DFT results

crystal  space group  theory  remark  result
CdZnS2  R3m, no. 160  LDA  -  unit cell volume (hexagonal axes) 257.0 Å³; number of formula units Z 3
NiMnCr4Se8  F-43m, no. 216  r²SCAN  doubtful  unit-cell volume (56 atoms) 1156 Å³
In2Au3P5  R3m, no. 160  HISS  -  volume of the conventional unit cell (hexagonal axes, Z = 3) 675.2 Å³
TmS  Fm-3m  SOGGA  -  unit cell volume 159.9 Å³; number of formula units Z 4
AlPO4  P21, no. 4  HISS+SOC  -  volume of the conventional unit cell 193.6 Å³; number of formula units Z 2
GaAl2P3  Immm, no. 71  GFN1-xTB (tight binding)  -  volume of the unit cell 212.2 Å³; number of formula units Z 2
Mg12IrIn6  R-3, no. 148  r²SCAN  -  volume of the conventional unit cell (hexagonal axes) 1243 Å³; number of formula units Z 3
Zn4SnSe5  I4/mmm, no. 139  HSE  -  cell volume V 412.9 Å³; number of formula units Z 2